compound	space group	theory	result
triclinic MgFeP2O7	P-1, #2	r²SCAN+U	elastic constant (C45) -12.7 GPa; elastic constant (C46) 4.8 GPa; elastic constant (C56) -4.2 GPa
orthorhombic Y3Mg4Pt4	Immm, #71	DFT-r2SCAN	unscreened plasma energy of free electrons 3.65 eV; least unscreened plasma energy over polarisations 3.42 eV; lowest plasmon 10.89 eV; plasmonic quality −ε1/ε2 at 633 nm 0.63; sunlight absorbed by an opaque piece 35 %; daylight through a 10 nm film 30 %